Computed values

FrWCl7 [P-1] was studied in DFT-r2SCAN, where its E_form equals -1.29 eV/atom.

Within r2SCAN+U, CrF5Y [P21/c, monoclinic] is found to have an E_form of -3.64 eV/atom.

Within DFT-r2SCAN, Ba2HfOS3 [Immm, orthorhombic] is found to have an E_form of -2.59 eV/atom.

AlS [P-62c] was studied in rev-vdW-DF2, where its E_form equals -0.95 eV/atom.

CoGeSn [P21, monoclinic] was studied in DFT-r2SCAN, where its E_form equals 0.00 eV/atom.

Ca2NiRhSn2 [Pmc21, orthorhombic] was studied in DFT-r2SCAN, where its E_form equals -0.61 eV/atom.

Within DFT-PBEsol, C4HfSi3 [P-4m2, tetragonal] is found to have an E_form of -0.09 eV/atom.

Within DFT-r2SCAN, IrLa5Si2 [Pnma, orthorhombic] is found to have an E_form of -0.74 eV/atom.

VZnCd2Ga3 [C2/m] was studied in vdW-DF2 (remark: doubtful: it includes the strain energy of another functional's geometry), where its E_form equals 0.23 eV/atom.

Na2MgC2O6 [R-3] was studied in TPSS, where its E_form equals -1.89 eV/atom.

Within DFT-r2SCAN, Dy6IO12 [R-3, rhombohedral] is found to have an E_form of -3.20 eV/atom.

Within SG4, CuIn3Sb2Se2 [P-4m2, tetragonal] is found to have an E_form of -0.15 eV/atom.

Within optB88-vdW, ordered CsNa0.5Li0.5Te0.25Se0.75 [Fmm2, orthorhombic] (remark: doubtful: it includes the strain energy of another functional's geometry) is found to have an E_form of -1.21 eV/atom.

Mg2NpSe6Tl3 [C2/m, monoclinic] was studied in r2SCAN+rVV10, where its E_form equals -1.04 eV/atom.

Within DFT-r2SCAN, Bi2Hf6Si [P-62m, hexagonal] is found to have an E_form of -0.41 eV/atom.

AlCuMn2 [C2/m, monoclinic] was studied in DFT-r2SCAN, where its E_form equals -0.17 eV/atom.

Within DFT-r2SCAN, Ca3Lu2Rh6Y [Cmmm, orthorhombic] is found to have an E_form of -0.69 eV/atom.

Within r2SCANh, CdO47Sb32 [P1, triclinic] is found to have an E_form of -1.32 eV/atom.

TaTi5C6 [P-3m1] was studied in DFT-HSE06 (remark: doubtful: it includes the strain energy of another functional's geometry), where its E_form equals -1.00 eV/atom.

Th3P4-type La3S4 was studied in DFT-PBE, where its E_form equals -2.17 eV/atom. In experiments on La3S4 (I-43d), the formation enthalpy is -401 kcal/mol (298 K).

B2N2Se [P1, triclinic] was studied in DFT-r2SCAN, where its E_form equals -1.08 eV/atom.

Lu3PSe2 [P-3m1] was studied in DFT-r2SCAN, where its E_form equals -1.85 eV/atom.

AsCuZr4 [P4/mcc, tetragonal] was studied in r2SCAN+SOC (remark: doubtful: it includes the strain energy of another functional's geometry), where its E_form equals -0.56 eV/atom.

Fe4PS7 [R3, rhombohedral] was studied in DFT-r2SCAN, where its E_form equals -0.46 eV/atom.